| Compound | Space group | Functional | Result |
|---|---|---|---|
| PPtS | Pbcn | r2SCAN+rVV10 | electron affinity of the monolayer 4.04 eV; layer thickness d (between outermost atomic centres) 4.21 Å; layer-to-layer distance in the crystal 6.96 Å; closest atomic contact between neighboring layers 3.47 Å |
| Na2HfI6 | R-3 | r2SCAN+rVV10 | electron affinity of the monolayer 4.02 eV; layer thickness d (between outermost atomic centres) 3.39 Å; monolayer strain on release from the crystal 0.2 %; layer-to-layer distance in the crystal 6.75 Å; closest atomic contact between neighboring layers 4.18 Å |